Task: estimate the vdW-DF3-opt2 result for CdH2 (No. 60).
Answer: volume of the conventional unit cell 139.8 Å³ and number of formula units Z 4

Task: estimate the HSEsol result for W6SiAs (No. 200).
Answer: cell volume 117.7 Å³ and number of formula units Z 1

Task: estimate the GGA-PBEsol result for Pt4Cu3AgSb8 (P-3m1).
Answer: conventional cell volume 326.6 Å³ and number of formula units Z 1

Q: What does vdW-DF2 give for vacancy-ordered double perovskite Cs2SnBr6 (No. 225)?
A: The unit cell volume (Z = 4) is 1394 Å³.